Task: estimate the HSE06 with spin–orbit coupling result for electron transport in LaMgNbO6Sr (I-4).
Answer: Seebeck coefficient at 600 K (doping 1e+18 per cm³) -785 μV/K, Seebeck coefficient at 600 K (doping 1e+19 per cm³) -587 μV/K, Seebeck coefficient at 600 K (doping 1e+20 per cm³) -389 μV/K and Seebeck coefficient at 600 K (doping 1e+21 per cm³) -196 μV/K

Q: What does r2SCAN+rVV10 give for Ta3Te2 (I4/mmm)?
A: The magnetic moment is 0.0 μB per atom.

Q: What does r2SCAN give for Ir2La6Ni (P21/c)?
A: The resistivity times mean free path along worst axis is 32.1 ×10⁻¹⁶ Ω m².

Task: estimate the r2SCAN with HSE06 band edges result for P on Ga's site in chalcopyrite InGaP2 (I-42d).
Answer: zero phonon line (hole capture at charge +1) 1.06 eV, relaxation energy (hole capture at charge +1) 0.30 eV, mean phonon energy (hole capture at charge +1) 33 meV, lower bound on the Huang Rhys factor (hole capture at charge +1) 9.0, classical barrier to nonradiative capture (hole capture at charge +1) 0.48 eV and emission peak if radiative (hole capture at charge +1) 0.76 eV

Q: What does r2SCAN with spin–orbit coupling give for LiPaPdTe3 (P21/m)?
A: The valence spin splitting is 0.00 meV, the valence spin splitting coefficient α is 0.00 eV Å, the conduction spin splitting is 0.00 meV and the conduction spin splitting coefficient α is 0.00 eV Å.

Q: What does r2SCAN give for B2Fe5MnNb2 (P4/mbm)?
A: The states at the Fermi level is 0.68 per eV per atom.

Q: What does r2SCAN give for a (1 1 2) slab of PTiV (Pnma)?
A: The work function is 4.0 eV.

Task: estimate the r2SCAN result for BiIn2Pd2 (P4/mbm).
Answer: interband ε2 (3 eV) 9.2 and interband ε2 (5 eV) 7.1

Q: What does r2SCAN give for Dy3Co11B4 (P6/mmm)?
A: The field gradient Vzz (B) is -0.26 ×10²¹ V/m², the field gradient's asymmetry (B) is 0.00, the quadrupole coupling size (B) is 0.259 MHz and the highest NQR line (B) is 0.129 MHz.

Q: What does r2SCAN give for a (1 0 0) slab of CO2Pm3 (C2/c)?
A: The surface energy is 1.3 J/m².

Task: estimate the r2SCAN+rVV10 with HSE06 band edges result for a strontium dopant on a potassium site (Sr_{K}) in antifluorite K2Te (in the growth limit that most favours this defect).
Answer: formation energy with Fermi level in mid gap -0.61 eV

Q: What does HSE06 give for a silicon dopant on an arsenic site (Si_{As}) in zinc-blende AsB?
A: The net spin moment (charge -1) is 0 μB.

Q: What does r2SCAN give for FeSi2Zr (Cmce)?
A: The elastic constant (C44) is 105 GPa, the elastic constant (C55) is 96.4 GPa and the elastic constant (C66) is 87.7 GPa.

Q: What does HSE06 give for ZnIrTaO6 (P42nm)?
A: The calculated band gap is 1.5 eV.

Task: estimate the r2SCAN with spin–orbit coupling result for Ge2Ir2Sr (I4/mmm) (remark: The undoped crystal's own electrons and holes change the coefficient by 10 μV/K or more up to 10²¹ per cm³ at 300 K, up to 10²¹ at 600 K and up to 10²¹ at 900 K, and the second set's often at heavier doping and lower temperature too. Those values, of which some even have their sign reversed, hang on the overlap, and on giving electrons and holes the same relaxation time. HSE06 gives these bands no gap).
Answer: undoped Seebeck coefficient (a, 300 K) -1 μV/K, undoped Seebeck coefficient (a, 600 K) -2 μV/K, undoped Seebeck coefficient (a, 900 K) -3 μV/K, undoped Seebeck coefficient (c, 300 K) 0 μV/K, undoped Seebeck coefficient (c, 600 K) 0 μV/K and undoped Seebeck coefficient (c, 900 K) -1 μV/K

Task: estimate the r2SCAN result for ScMgZrCu (P4mm).
Answer: magnetic moment 0.1 μB per atom

Task: estimate the r2SCAN result for AgAlS2 (Pna21).
Answer: rms displacement at 298 K (S, a) 0.117 Å, rms displacement at 298 K (S, b) 0.109 Å and rms displacement at 298 K (S, c) 0.108 Å

Task: estimate the r2SCAN+rVV10 with HSE06 band edges result for Mg on Sc's site in ScInS3 (Cmc21).
Answer: zero phonon line (electron capture at charge 0) 2.43 eV, relaxation energy (electron capture at charge 0) 0.45 eV, mean phonon energy (electron capture at charge 0) 28 meV, lower bound on the Huang Rhys factor (electron capture at charge 0) 16.1, classical barrier to nonradiative capture (electron capture at charge 0) 2.17 eV and emission peak if radiative (electron capture at charge 0) 1.98 eV

Task: estimate the r2SCAN result for Cu2IrMg8 (C2/m).
Answer: states at the Fermi level per eV per atom of its element (Ir 5d) 0.44 and states at the Fermi level per eV per atom of its element (Cu 3d) 0.042

Q: What does HSEsol give for Br4Cu2LiRb (I222)?
A: The transverse speed of sound in a polycrystal is 1.141 km/s and the elastic Debye temperature is 123.9 K.

Task: estimate the r2SCAN result for Bi2OF4 (C2/c).
Answer: electron Frohlich coupling 4.11, electron polaron binding 213 meV, electron polaron mass 3.4 m_e, hole Frohlich coupling 7.86 and mean longitudinal polar phonon 49 meV

Task: estimate the r2SCAN result for AgGaMg2Se4 (I-42m) ([100], [001] shear strain component = +3.38%).
Answer: lowest optical phonon at the zone centre (negative if imaginary) 46.94 cm⁻¹, mean electronic relative permittivity 5.538 and long-wavelength refractive index (mean over directions) 2.353

Q: What does rev-vdW-DF2 give for RhRuZnZr (Pmmm)?
A: The volume is 15 Å³ per atom.

Task: estimate the r2SCAN with the coupling to phonons result for ScZr4N4 (C2/m).
Answer: Sommerfeld coefficient γ in r2SCAN 14.72 mJ/(mol K²)

Task: estimate the r2SCAN result for CuMoO4 (P-1) (at a temperature of 300 K).
Answer: median speed (heat carriers along the worst direction) 1.5 km/s and median lifetime (heat carriers along the worst direction) 5.0 ps

Q: What does r2SCAN+rVV10 shifted to the HSE06 gap give for C5H5ClCuN3O2 (P21/c)?
A: The refractive index at long wavelengths is 1.95, the electronic permittivity is 3.81, the refractive index at 589 nm is 2.11, the birefringence at long wavelengths is 0.466, the birefringence at 589 nm is 0.627 and the onset of direct absorption at 1 per μm is 1.99 eV.

Q: What does HSE06 give for MnScCl5 (C2/c)?
A: The calculated least direct gap is 4.66 eV.

Q: What does PBEsol give for In substituting for Co in Heusler MnCo2Si (Fm-3m) (12.5% In)?
A: The lattice constant a is 5.694 Å, the mean distance from the doped site to its 8 nearest neighbours is 2.579 Å and the change in volume per atom is 7.415 %.

Q: What does r2SCAN give for As4Cu2Ga5InS4 (P-4m2)?
A: The binding energy of a hydrogen-like donor is 6.3 meV, the orbital radius of a hydrogen-like donor is 88.9 Å and the static permittivity that screens a point charge is 12.8.

Q: What does r2SCAN give for AlPd2Y (P63/mmc) (remark: metallic, and in good metals electrons carry most of the heat)?
A: The electronic thermal conductivity by Wiedemann Franz at 300 K is 44 W/(m K), the bulk over shear modulus is 2.93, the longitudinal sound speed is 4.74 km/s, the transverse sound speed is 2.30 km/s, the mean sound speed is 2.58 km/s, the Debye temperature is 290 K and the minimum lattice thermal conductivity is 0.74 W/(m K).

Q: What does r2SCAN+rVV10 with HSE06 band edges give for YPt3 (100) on InSe (0001) (P63/mmc) (remark: this method failed a lab check: a barrier's change between two metals on one substrate)?
A: The electron barrier is 0.43 eV and the hole barrier is 0.70 eV.

Task: estimate the r2SCAN result for Ga7NP6 (I-4m2).
Answer: lowest optical phonon at the zone centre (negative if imaginary) 64.11 cm⁻¹